DFT results

We ran r2SCAN+D3 on BaCdCl4 (I41/a) and found that its unit-cell volume (Z = 4) is 706.3 Å³.
We ran rev-vdW-DF2 on Tl3As5O9 (P31m) and found that its volume of the conventional unit cell is 331.8 Å³ and its number of formula units Z is 1.
When Zr2Br3Cl (Pm) is calculated with r2SCAN+rVV10, the cell volume V is 295.7 Å³ and the number of formula units Z is 2.
When TiAuGa (F-43m) is calculated with PET-OMAD-S (machine-learned potential), the volume of the conventional unit cell is 218.0 Å³, the number of formula units Z is 4 and the volume per atom is 18.16 Å³.
When Sr2CoRuO6 (Cmc21) is calculated with r2SCAN+U, the unit cell volume (40 atoms) is 487.2 Å³.
We ran MS1 on CaSO (Imm2) and found that its unit cell volume (6 atoms) is 112.4 Å³.
When Ba2SrHg3 (P-3m1) is calculated with DFT-PBEsol, the volume of the unit cell is 197.3 Å³ and the number of formula units Z is 1.
We ran DFT-PBE on LaZn2 (Imma) and found that its volume of the conventional unit cell is 271.4 Å³, its number of atoms in the cell is 12 and its volume per atom is 22.62 Å³.
When CaPdSi (P213) is calculated with DFT-r2SCAN, the unit cell volume (12 atoms) is 256.1 Å³.
When Ca3Lu3Ir3PtGe2Si4 (Cm) is calculated with DFT-r2SCAN, the conventional cell volume is 610.6 Å³ and the number of atoms in the cell is 32.
We ran MACE-MPA-0 (machine-learned potential) on BaSrGeS4 (P21/m) and found that its volume of the unit cell is 384.9 Å³ and its number of formula units Z is 2.
When chalcopyrite ZnSiP2 (I-42d) is calculated with HSEsol, the volume of the unit cell (Z = 4) is 298.7 Å³.